According to r²SCAN+rVV10, C4H16B2N2 (P-1) has a bandgap pressure coefficient α<sub>P</sub> of -49.1 meV/GPa, a theoretical dE_g/d ln V of 0.47 eV, a theoretical slope of the minimum direct gap vs. ln(V/V<sub>0</sub>) of -3.15 eV and an inverse volume compressibility of 9.5 GPa.
At the DFT (r2SCAN) level, TlBeMnS<sub>3</sub> (thallium beryllium manganese sulfide) (Cmcm) shows a V<sub>zz</sub>(Tl) of 9.66 ×10²¹ V/m², an EFG asymmetry parameter η at the Tl site of 0.99, a V<sub>zz</sub>(Be) of 0.042 ×10²¹ V/m², an EFG asymmetry parameter η at the Be site of 0.36, an abs(C<sub>Q</sub>) for Be of 0.053 MHz and a highest ν<sub>NQR</sub>(Be) of 0.027 MHz.
According to DFT (r2SCAN), FrLiSnF<sub>6</sub> (francium lithium tin fluoride) (P312) has a Sn 5s orbital occupancy per atom of 0.5, a VBM-referenced center of mass of the occupied Sn 5s partial DOS of -5.01 eV, a Sn 5p orbital occupancy per atom of 0.7, a VBM-referenced center of mass of the occupied Sn 5p partial DOS of -2.65 eV, a F 2p orbital occupancy per atom of 5.7 and a VBM-referenced center of mass of the occupied F 2p partial DOS of -1.18 eV.
According to DFT (r2SCAN), Ca4AgCd3 (R-3m) has a spectral reflectance R(λ) at 450 nm of 49 %, a spectral reflectance R(λ) at 550 nm of 42 %, a spectral reflectance R(λ) at 633 nm of 47 % and a spectral reflectance R(λ) at 650 nm of 60 %.
At the hybrid DFT (HSE06) level, FeTa<sub>2</sub>S<sub>6</sub> (iron tantalum sulfide) (C2/m) shows a theoretical lowest direct bandgap of 0.61 eV.
According to HSE06 with spin-orbit coupling, AgHg2GaTe4 (I-42m) has a minimum direct gap minus fundamental gap from HSE06 with spin-orbit coupling of 0.00 eV and a spin–orbit lowering of the HSE06 gap E<sub>g</sub> of 0.28 eV.
According to DFT (r2SCAN), Ba2MgPt2 (Ibam) has a Ba 5p orbital occupancy per atom of 6.0, a mean energy of the filled barium 5p states measured from the Fermi level of -13.71 eV, a Pt 5d orbital occupancy per atom of 9.6 and a mean energy of the filled platinum 5d states measured from the Fermi level of -2.68 eV.
At the DFT (r2SCAN) level, Sr<sub>2</sub>Ni<sub>4</sub>InSn<sub>3</sub> intermetallic (P-4m2) shows a Drude plasma frequency of 4.22 eV, a root-mean-square Fermi velocity of 4.73 ×10⁵ m/s, a resistivity–mean free path product (ρλ) of 13.5 ×10⁻¹⁶ Ω m², a minimum plasma frequency of 3.38 eV, a maximum plasma energy ħω_p of 4.59 eV and a ρ<sub>0λ</sub> along the best axis of 11.1 ×10⁻¹⁶ Ω m².
According to r²SCAN shifted to the HSE06 gap, Ca<sub>2</sub>Ru<sub>3</sub>O<sub>8</sub> (calcium ruthenium oxide) (C2/m) has a refractive index at 589 nm normal to the bc plane of 2.25, a refractive index for 589 nm light polarised parallel to the b-axis of 3.51 and a refractive index for 589 nm light polarised parallel to the c-axis of 5.94.
At the r²SCAN+U level, Co2IO6 (P2/m) shows an average Bader charge of Co of 1.62 e, an average Bader charge of I of 3.59 e and an average Bader charge of O of -1.14 e.
According to PET-MAD-S 1.6+D3(BJ) (machine-learned potential), CaNiF6 (R-3) (+1.5% uniaxial strain along [1-100]) has a cell volume per atom of 13 A^3/atom.
According to DFT (r2SCAN), Ag<sub>5</sub>OF<sub>4</sub> (I4/m) has a cell volume per atom of 14 A^3/atom.
According to r²SCAN+U shifted to the HSE06 gap, YCr(PO4)2 (P-3m1) has a direct absorption onset at α = 1 μm⁻¹ of 5.57 eV, a theoretical absorption threshold measured from the band-gap energy of 0.38 eV, a direct absorption onset at α = 10 μm⁻¹ of 5.91 eV, an α at 589 nm (direct transitions only) of 0.00 per μm and an ideal solar cell efficiency for a 0.5 μm thick absorber with direct absorption only of 0.0 %.
According to r²SCAN0, α-nickel sulphide (P6<sub>3</sub>/mmc) (remark: in its own antiferromagnetic order) has a net magnetization of 0.0 μ_B/atom.
According to DFT (r2SCAN), MoMn2B4 (Immm) has a Drude plasma frequency of 4.54 eV, a root-mean-square Fermi velocity of 4.62 ×10⁵ m/s, a resistivity–mean free path product (ρλ) of 11.6 ×10⁻¹⁶ Ω m², a minimum plasma frequency of 4.17 eV, a maximum plasma energy ħω_p of 4.76 eV and a ρ<sub>0λ</sub> along the best axis of 10.2 ×10⁻¹⁶ Ω m².
At the DFT (r2SCAN) level, ScAuIn<sub>2</sub> intermetallic (I4/mmm) shows a heat of formation of -0.5 eV atom⁻¹.